Simulation summary

Compound, Space group, Functional, Result
AuTlPSe₂S, "C2/m, no. 12", r2SCAN+rVV10, mean Bader charge (Tl) 0.65 e; mean Bader charge (Au) -0.01 e; mean Bader charge (P) 0.80 e; mean Bader charge (Se) -0.29 e; mean Bader charge (S) -0.85 e
Al₃PdSc₂, "R-3m, no. 166", r2SCAN, mean Bader charge (Sc) 1.45 e; mean Bader charge (Pd) -2.71 e; mean Bader charge (Al) -0.06 e
Pt₂La₆N, "P2₁/c, no. 14", r2SCAN, mean Bader charge (La) 1.06 e; mean Bader charge (Pt) -2.22 e; mean Bader charge (N) -1.80 e
Au₂PdMn₂, "C2/m, no. 12", r2SCAN, mean Bader charge (Mn) 0.91 e; mean Bader charge (Pd) -0.44 e; mean Bader charge (Au) -0.70 e